First-principles data

compound	symmetry	method	450 nm reflectance [%]	550 nm reflectance [%]	633 nm reflectance [%]	650 nm reflectance [%]
intermetallic Y₄Mg₃Pt₂	#10	DFT (r2SCAN)	48	53	54	54
intermetallic CaZrPt₂	#123	DFT (r2SCAN)	46	46	56	58
intermetallic WCr₂Al	#225	DFT (r2SCAN)	60	49	48	48
intermetallic Sc₄PdAg₂Al	#166	DFT (r2SCAN)	44	45	47	47
Ti₇MoN₈ (titanium molybdenum nitride)	#225	DFT (r2SCAN)	43	75	84	84
Zr4C3N	Pm-3m	DFT (r2SCAN)	36	34	35	35
Sc2GaB2	Cmmm	DFT (r2SCAN)	44	42	42	42
intermetallic YScPt₂	#11	DFT (r2SCAN)	42	57	60	60